Zn2Ge2As3P in C2 by r2SCAN -> formation energy -0.24 eV/atom